Simulation summary

CaO7S2 (space group P-1) / r²SCAN shifted to the HSE06 gap / long-wavelength refractive index: 1.49 / ε∞: 2.22 / refractive index at 589 nm: 1.50 / long-wavelength birefringence: 0.014 / birefringence Δn at 589 nm: 0.014 / Abbe value: 75
Ba2MoO6Sc (space group P42/mnm) / r²SCAN+U shifted to the HSE06 gap / long-wavelength refractive index: 2.35 / ε∞: 5.50 / refractive index at 589 nm: 1.66 / photon energy hν at the 1 per micron onset of direct absorption: 1.77 eV / calculated absorption onset energy minus bandgap: 0.72 eV / photon energy hν at the 10 per micron onset of direct absorption: 1.83 eV
Cs3Sc2Te6Y (space group C2/m) / r²SCAN shifted to the HSE06 gap + SOC / long-wavelength refractive index: 2.57 / ε∞: 6.61 / refractive index at 589 nm: 3.13 / long-wavelength birefringence: 0.159 / birefringence Δn at 589 nm: 0.507 / photon energy hν at the 1 per micron onset of direct absorption: 2.06 eV
F6MnTl2Zn (space group Fm-3m) / r²SCAN+U shifted to the HSE06 gap / long-wavelength refractive index: 1.79 / ε∞: 3.20 / refractive index at 589 nm: 1.82 / Abbe value: 37 / photon energy hν at the 1 per micron onset of direct absorption: 5.15 eV / calculated absorption onset energy minus bandgap: 0.82 eV
AsTe2 (space group P21) / r²SCAN+rVV10 shifted to the HSE06 gap / long-wavelength refractive index: 4.32 / ε∞: 18.6 / refractive index at 589 nm: 5.46 / long-wavelength birefringence: 0.472 / birefringence Δn at 589 nm: 1.697 / photon energy hν at the 1 per micron onset of direct absorption: 0.53 eV
K2Hg2PtCl8 (space group C2/m) / r²SCAN+rVV10 shifted to the HSE06 gap / long-wavelength refractive index: 1.89 / ε∞: 3.58 / refractive index at 589 nm: 1.94 / long-wavelength birefringence: 0.195 / birefringence Δn at 589 nm: 0.204 / Abbe value: 25
Fe2O8PaW (space group I-4m2) / r²SCAN+U shifted to the HSE06 gap / long-wavelength refractive index: 2.39 / ε∞: 5.72 / refractive index at 589 nm: 2.44 / long-wavelength birefringence: 0.021 / photon energy hν at the 1 per micron onset of direct absorption: 1.83 eV
La2PoO2 (space group I4/mmm) / r²SCAN shifted to the HSE06 gap / long-wavelength refractive index: 2.60 / ε∞: 6.77 / refractive index at 589 nm: 2.89 / long-wavelength birefringence: 0.191 / birefringence Δn at 589 nm: 0.359 / photon energy hν at the 1 per micron onset of direct absorption: 2.59 eV
CsGaK4O4 (space group Pbca) / r²SCAN shifted to the HSE06 gap / long-wavelength refractive index: 1.71 / ε∞: 2.91 / refractive index at 589 nm: 1.74 / long-wavelength birefringence: 0.007 / birefringence Δn at 589 nm: 0.010 / Abbe value: 28
MgNb2O8V2 (space group C2) / r²SCAN+U shifted to the HSE06 gap / long-wavelength refractive index: 2.22 / ε∞: 4.91 / refractive index at 589 nm: 2.64 / long-wavelength birefringence: 0.372 / birefringence Δn at 589 nm: 0.881 / photon energy hν at the 1 per micron onset of direct absorption: 2.21 eV
DyPS3Se (space group P-1) / r²SCAN+rVV10 shifted to the HSE06 gap / long-wavelength refractive index: 2.35 / ε∞: 5.53 / refractive index at 589 nm: 2.47 / long-wavelength birefringence: 0.176 / birefringence Δn at 589 nm: 0.212 / Abbe value: 15
As2Cs2Sn (space group Ibam) / r²SCAN+rVV10 shifted to the HSE06 gap / long-wavelength refractive index: 2.54 / ε∞: 6.44 / refractive index at 589 nm: 3.08 / long-wavelength birefringence: 0.317 / birefringence Δn at 589 nm: 0.388 / photon energy hν at the 1 per micron onset of direct absorption: 2.10 eV
FeLi5O8Si2 (space group C2) / r²SCAN+U shifted to the HSE06 gap / long-wavelength refractive index: 1.66 / ε∞: 2.76 / refractive index at 589 nm: 1.69 / long-wavelength birefringence: 0.034 / birefringence Δn at 589 nm: 0.039 / Abbe value: 33
PaRb2S6Y2 (space group C2/m) / r²SCAN+rVV10 shifted to the HSE06 gap / long-wavelength refractive index: 2.09 / ε∞: 4.38 / refractive index at 589 nm: 2.40 / long-wavelength birefringence: 0.163 / birefringence Δn at 589 nm: 0.496 / photon energy hν at the 1 per micron onset of direct absorption: 2.02 eV
MnP3O9 (space group P-1) / r²SCAN+U shifted to the HSE06 gap / long-wavelength refractive index: 1.66 / ε∞: 2.76 / refractive index at 589 nm: 1.69 / long-wavelength birefringence: 0.093 / birefringence Δn at 589 nm: 0.115 / Abbe value: 29
Cl5GaMn (space group C2/c) / r²SCAN+U+rVV10 shifted to the HSE06 gap / long-wavelength refractive index: 1.77 / ε∞: 3.12 / refractive index at 589 nm: 1.80 / long-wavelength birefringence: 0.046 / birefringence Δn at 589 nm: 0.051 / Abbe value: 34
Cs3O(NO2) (space group I4cm) / r²SCAN shifted to the HSE06 gap / long-wavelength refractive index: 1.84 / ε∞: 3.38 / refractive index at 589 nm: 1.57 / long-wavelength birefringence: 0.065 / birefringence Δn at 589 nm: 0.031 / photon energy hν at the 1 per micron onset of direct absorption: 1.27 eV
Br6Li2SnV (space group R3) / r²SCAN+U+rVV10 shifted to the HSE06 gap / long-wavelength refractive index: 2.07 / ε∞: 4.28 / refractive index at 589 nm: 2.15 / long-wavelength birefringence: 0.004 / birefringence Δn at 589 nm: 0.002 / Abbe value: 17
BiGaO6Te (space group P312) / r²SCAN shifted to the HSE06 gap + SOC / long-wavelength refractive index: 2.15 / ε∞: 4.62 / refractive index at 589 nm: 2.24 / long-wavelength birefringence: 0.019 / birefringence Δn at 589 nm: 0.028 / Abbe value: 16
Au3FrRb2 (space group P4/mmm) / r²SCAN shifted to the HSE06 gap / long-wavelength refractive index: 2.50 / ε∞: 6.24 / refractive index at 589 nm: 3.13 / long-wavelength birefringence: 0.049 / birefringence Δn at 589 nm: 0.211 / photon energy hν at the 1 per micron onset of direct absorption: 1.94 eV
K2Li2ZrS4 (space group C2/m) / r²SCAN shifted to the HSE06 gap / long-wavelength refractive index: 2.24 / ε∞: 5.02 / refractive index at 589 nm: 2.44 / long-wavelength birefringence: 0.145 / birefringence Δn at 589 nm: 0.252 / photon energy hν at the 1 per micron onset of direct absorption: 2.33 eV
C7H4BrF2NO (space group P212121) / r²SCAN+rVV10 shifted to the HSE06 gap / long-wavelength refractive index: 1.77 / ε∞: 3.12 / refractive index at 589 nm: 1.81 / long-wavelength birefringence: 0.153 / birefringence Δn at 589 nm: 0.175 / Abbe value: 24
Er2HoO6Rb3 (space group C2/m) / r²SCAN shifted to the HSE06 gap / long-wavelength refractive index: 1.82 / ε∞: 3.33 / refractive index at 589 nm: 1.85 / long-wavelength birefringence: 0.058 / birefringence Δn at 589 nm: 0.062 / Abbe value: 43
AtCsF (space group I4/mmm) / r²SCAN shifted to the HSE06 gap + SOC / long-wavelength refractive index: 1.96 / ε∞: 3.84 / refractive index at 589 nm: 2.13 / long-wavelength birefringence: 0.586 / birefringence Δn at 589 nm: 0.901 / photon energy hν at the 1 per micron onset of direct absorption: 2.20 eV